AgBCl4 (P-42c) | r²SCAN+rVV10 | unit cell volume 308.0 Å³ | number of formula units Z 2 | volume per atom 25.67 Å³
TiSiC2 (P3m1) | GGA-PBE | unit cell volume (12 atoms) 142.1 Å³ | volume per atom 11.84 Å³
CsCl-type GdAg (Pm-3m) | PBEsol+U | unit cell volume (2 atoms) 47.07 Å³ | volume per atom 23.53 Å³
Sr4CuAg3Zn2 (Cm) | PET-OMat-S (machine-learned potential) | unit cell volume (Z = 2) 551.7 Å³